Calculated properties

BaCaSi (space group P-62m); r2SCAN; calculated band gap: 0.00 eV
ScMg (space group P4/nmm); r2SCAN; Js: 0.12 T; Fermi-level spin polarization: -33 %
BiMoO3 (space group P2_1/c); r2SCAN+rVV10 (remark: the magnetic order is undecided); magnetic moment per atom: 0.02 μ_B/atom
dolomite (CaMgC2O6), +1% uniaxial deformation along [0001]; DD-RSH-CAM; calculated band gap: 10.16 eV